Calculated properties

When CdMg2S4Zn [I-42m] is calculated with r2SCAN meta-GGA, the net spin moment is 0.00 μB/atom.
We ran r2SCAN meta-GGA on CdF6Rh [R-3] and found that its net spin moment is 0.12 μB/atom.
We ran GGA-PBEsol on the (001) face of Ir2MnNi6 [P-1] (film thickness 21.6 Å) (remark: not the ground state) and found that its net spin moment is 0.40 μB/atom.
We ran r2SCAN meta-GGA on Ba5In6Sr [Immm] and found that its net spin moment is 0.00 μB/atom.